compound, symmetry, method, remark, result
Ca1 Mg1 O2, P4/nmm, rigid-ion Morse (force field), -, volume of the conventional unit cell 104.4 Å³; number of atoms in the cell 8
H2 La1 O4 Yb1, Pm, mBEEF, -, volume of the conventional unit cell (Z = 1) 94.27 Å³
Cr1 Mo1 V8, C2/m, HSE06, doubtful: it relaxed to a cell whose proportions differ from the given one's by over 8%, volume of the conventional unit cell (20 atoms) 261.8 Å³; volume per atom 13.09 Å³
LaNi2AsP, P4/nmm, r²SCAN, -, volume of the conventional unit cell (10 atoms) 161.7 Å³; volume per atom 16.17 Å³